Computed values

At the r²SCAN level, monoclinic CaYAgSe$_{3}$ in #11 shows a vibrational Helmholtz energy A$_{vib}$ at 50 K of 23 meV atom⁻¹, a vibrational Helmholtz energy A$_{vib}$ at 100 K of 17 meV atom⁻¹, a vibrational Helmholtz energy A$_{vib}$ at 200 K of -7 meV atom⁻¹, a vibrational Helmholtz energy A$_{vib}$ at 298 K of -43 meV atom⁻¹, a vibrational Helmholtz energy A$_{vib}$ at 600 K of -197 meV atom⁻¹ and a vibrational Helmholtz energy A$_{vib}$ at 1000 K of -462 meV atom⁻¹.
At the r²SCAN level, Ag2HgSiO4 in Fmm2 shows a total magnetic moment per atom of 0.00 μB/atom.
According to r²SCAN+rVV10, monoclinic Rb$_{3}$LaPm$_{2}$Te$_{6}$ in #12 has a hole mass along the b-axis of 0.45 m_e, a hole mass along the a-axis of 0.45 m_e and a hole effective mass m$_{h}$* normal to the (001) plane of 2.5 m_e.
At the r²SCAN level, tetragonal Hf$_{6}$ZnAl$_{2}$ in #139 shows a ρ$_{calc}$ of 11.02 g/cm^3, an energy above the convex hull of competing phases of 48 meV atom⁻¹, a cohesive energy of 5.45 eV/atom and an electronic density of states at the Fermi level N(E$_{F}$) of 0.54 per eV per atom.
According to PBE0, an Al–P defect pair ($\mathrm{Al_{Si}}$–$\mathrm{P_{Si}}$) in sinoite (Si$_{2}$N$_{2}$O) has an E(0/1+) - E$_{VBM}$ of 0.60 eV and an E(2−/0) - E$_{VBM}$ of 5.79 eV.
According to r²SCAN, orthorhombic Ca$_{2}$MgZn$_{2}$ in #65 has a R(450 nm) of 58 %, a R(550 nm) of 70 %, a R(633 nm) of 69 % and a R(650 nm) of 70 %.
According to r²SCAN, tetragonal Pd$_{4}$Si in #125 (remark: metallic, and in good metals electrons carry most of the heat) has a B/G of 4.36, a longitudinal wave speed c$_{L}$ of 4.71 km s⁻¹, a transverse sound velocity of 1.97 km s⁻¹, an average sound velocity of 2.23 km s⁻¹, a Debye characteristic temperature of 270 K and a glass limit of κ$_{lat}$ of 0.79 W/m·K.
According to r²SCAN with HSE06 band edges, N substituting for O in orthorhombic Ca$_{2}$TiO$_{4}$ in #62 (4c (0.05, 0.25, 0.72)) (remark: further charges may be stable) has an E(1−/0) - E$_{VBM}$ of 2.62 eV and an E$_{CBM}$ - E(1−/0) of 3.21 eV.
At the r²SCAN level, LaNiRhSb2 in P4/nmm shows an electronic DOS at the Fermi energy of 0.38 per eV per atom.
According to r²SCAN with HSE06 band edges, the interface between WSi$_{2}$ and BeTe (110) (remark: this method failed a lab check: a barrier's change between two contacts on one III–V crystal; this method failed a lab check: a barrier's change between two nitrides or other such compounds on Si or Ge) has a barrier height Φ$_{Bn}$ of 1.75 eV and a barrier height Φ$_{Bp}$ of 0.66 eV.
At the r²SCAN level, orthorhombic KLiO in #64 shows a C$_{11}$ of 49.2 GPa, a C$_{12}$ of 7.2 GPa, a C$_{13}$ of 16.0 GPa, a C$_{22}$ of 119 GPa, a C$_{23}$ of 41.3 GPa and a C$_{33}$ of 102 GPa.
According to r²SCAN+rVV10, the α-Al (100)/monoclinic MgGeO$_{3}$ (110) interface (remark: this method failed a lab check: work of separation) has an interfacial work of separation of 0.795 J m⁻².